First-principles data

r2SCAN+rVV10 predicts that the HfRu(110) (Pm-3m)/TaSi₂(10-10) (P6₄22) interface has an interface separation energy of 4.43 J/m2, a minimum interfacial distance of 2.36 angstrom and a contact potential difference V_CPD of -0.09 eV.

r2SCAN+U predicts that the cesium thallium plutonium chloride CsTlPu₂Cl₈ (#10) has an energy above the convex hull of 74 meV per atom and a density ρ of 4.25 g/cm3.

r2SCAN+U predicts that the nickel oxide Ni₇O₈ (#12) has a V/N of 9.5 Å^3/atom.

r2SCAN+rVV10 predicts that intermetallic Sr₄Ga₂Bi₅ (#10) has a bare intraband plasma frequency ħω_p of 3.32 eV, a minimum unscreened plasma energy over polarizations of 2.75 eV, a first (lowest) plasmon energy of 11.19 eV, a percentage of solar radiation absorbed by an opaque slab of 49 %, a luminous transmittance of a 10 nm thick film of 33 % and a hyperbolic spectral bandwidth Δ(ħω) of 0.00 eV.

GW (G0W0 from r2SCAN) gives SrLaCuSe₂S (#63) a quasiparticle weight at the valence band maximum of 0.73 and a QP weight at the CBM of 0.79.

r2SCAN + SOC predicts that Rb4Al2S5 (Pna21) has a valence-band spin splitting of 0.00 meV and a SOC-induced conduction-band spin splitting of 0.00 meV.

HSE gives Zn₄SeS₂Te (#8) (+2.4% [100] uniaxial strain) a theoretical band gap Eg of 1.59 eV.

r2SCAN+rVV10 predicts that the magnesium gallium selenide MgGa₂Se₄ (#166) has a cv at 298 K of 0.341 kJ/(kg K).

r²SCAN gives Yb₂Cu(BO₃)₂ (#12) a DOS(EF) (with SOC) of 1.07 per eV per atom.

r²SCAN predicts that intermetallic YSc₂In (#123) has a K0 of 57 GPa.

r²SCAN gives Fe₇₉P₂₁ glass (remark: a learned potential made the glass; this method failed its lab check) a phonon thermal conductivity at 300 K of 0.87 W/mK.

GGA-PBEsol gives SrZn3 (Pmmn) a density of states within about 0.2 eV of the Fermi energy of 0.498 states/eV per atom, an arithmetic mean of the Voigt and Reuss shear moduli of 24.50 GPa, an isotropic Young's modulus in the Voigt–Reuss–Hill (VRH) scheme of 62.45 GPa, a VRH Poisson's ratio of 0.274, a longitudinal sound velocity vl (polycrystalline) of 3.785 km s⁻¹ and a polycrystalline transverse sound velocity of 2.111 km s⁻¹.

r²SCAN predicts that intermetallic Sr₃Cu₄Ga₂ (#12) has a real permittivity ε′ at 633 nm of -9.4 and an imaginary relative permittivity (2nk) at 633 nm of 14.

r²SCAN predicts that the yttrium titanium rhodium germanide Y₂TiRh₄Ge₃ (#115) has an optical reflectivity R at 450 nm of 49 %, an optical reflectivity R at 550 nm of 48 %, an optical reflectivity R at 633 nm of 51 % and an optical reflectivity R at 650 nm of 50 %.

r2SCAN+U gives K4Ni3O6 (P1) a Néel transition temperature of 3.1 K, a T_ord (mean field) of 13 K, a ΘCW of -1.7 K, a spin-wave bandwidth of 8.9 meV, a maximum magnon velocity of 2.9 km s⁻¹ and a min. magnon speed of 0.42 km s⁻¹.

r2SCAN + SOC predicts that Rb₂HgSeBr₆ (#139) has a valence-band spin splitting of 0.00 meV, a spin-splitting coefficient αVB of 0.00 eV Å, a SOC-induced conduction-band spin splitting of 0.00 meV and a spin-splitting parameter α of the conduction band of 0.00 eV Å.

r²SCAN predicts that the yttrium magnesium silicide Y₂MgSi₂ (#127) has an optical reflectivity R at 450 nm of 48 %, an optical reflectivity R at 550 nm of 49 %, an optical reflectivity R at 633 nm of 46 % and an optical reflectivity R at 650 nm of 46 %.

r²SCAN gives the barium zinc gallium germanide Ba₂Zn₃GaGe₄ (#115) a σ_abs/V for a small spherical nanoparticle in water at λ = 400–700 nm of 12 μm²/μm³ and a σ_abs/V for a small spherical nanoparticle in water at λ = 700–1350 nm of 5.6 μm²/μm³.

r2SCAN+U predicts that KFe3(CO3)4 (C2) has a V/N of 10.8 Å^3/atom.

r²SCAN gives the hafnium tantalum molybdenum silicide Hf₂TaMoSi₂ (#26) a unit-cell edge length a of 3.532 angstrom, a lattice parameter b of 8.304 angstrom, a lattice parameter c of 6.934 angstrom, a density ρ of 11.27 g/cm3, an average nearest-neighbor distance ⟨dNN⟩ of 2.607 angstrom and a min. internuclear distance of 2.529 angstrom.

r2SCAN with HSE06 band edges gives the Al_Ge defect in MgGeTeO₆ (#163) (remark: further charges may be stable) an emission linewidth at 300 K for electron capture by the 0 charge state of 0.74 eV.

r2SCAN+rVV10 predicts that the copper indium telluride CuInTe₂ (#31) (300 K) has a lattice thermal conductivity along the a axis of 6.0 W/mK, a κL along b of 4.8 W/mK and a lattice thermal conductivity along the c axis of 5.0 W/mK. When CuInTe2 (chalcopyrite, I-42d) is measured, the thermal conductivity is 4.9 W/(m K) (300 K).

r2SCAN+U predicts that the lanthanum chromium oxide LaCrO₃ (#62) has a root mean square displacement (RMSD) of La along the crystallographic a axis at 298 K of 0.070 angstrom, an rms displacement of La along the b axis at 298 K of 0.067 angstrom, an rms thermal displacement of La atoms parallel to c at 298 K of 0.067 angstrom, a root mean square displacement (RMSD) of Cr along the crystallographic a axis at 298 K of 0.053 angstrom, an rms displacement of Cr along the b axis at 298 K of 0.053 angstrom and an rms thermal displacement of Cr atoms parallel to c at 298 K of 0.052 angstrom.

HSE gives PbFCl-type BaIF a theoretical band gap Eg of 5.05 eV.